Simulation summary

Crystal  Symmetry  Functional  Remark  Result
CrVO4-type InPO$_{4}$  -  r²SCAN+D3(BJ)  doubtful: it relaxed to a cell whose proportions differ from the given one's by over 8%  unit cell volume 271.6 Å³; number of formula units Z 4
Co1 H6 Rb3  Fm$\bar{3}$m, No. 225  DFT-r2SCAN  -  volume of the conventional unit cell 613.6 Å³; number of formula units Z 4
Ce2 Gd1 Ru2  C2/c, No. 15  DFT-r2SCAN  -  unit-cell volume 461.0 Å³; number of atoms in the cell 20
WMoRh6  P-6m2  DFT-r2SCAN  -  conventional cell volume 112.2 Å³; number of formula units Z 1
As10 B1 Be2 Ga5 Si2  I$\bar{4}$, No. 82  DFT-r2SCAN  -  cell volume V (Z = 4) 1612 Å³
Np2 Te6 Tl3 Y1  C2/m, No. 12  r²SCAN+rVV10  -  unit-cell volume (24 atoms) 845.5 Å³
GaSi6SCl  P3m1  vdW-DF-cx  -  cell volume V 197.2 Å³; number of atoms in the cell 9
Al7 Ir1 Mo1 Pt1  I4mm, No. 107  DFT-r2SCAN  -  unit-cell volume 323.8 Å³; number of atoms in the cell 20
O8 Sc2 Ta1 V1  I$\bar{4}$, No. 82  MACE-MPA-0 (machine-learned potential)  -  volume of the unit cell (Z = 2) 268.2 Å³
As1 Pb3 Se2  P$\bar{3}$m1, No. 164  DFT-r2SCAN  -  cell volume 170.0 Å³; number of formula units Z 1; volume per atom 28.33 Å³
Hg1 S1 Te1 Zn1  Cm, No. 8  Stillinger-Weber (force field)  -  cell volume (16 atoms) 413.1 Å³; volume per atom 25.82 Å³
Cs2ThO3  C2/m  DFT-r2SCAN  -  conventional cell volume 537.4 Å³; number of formula units Z 4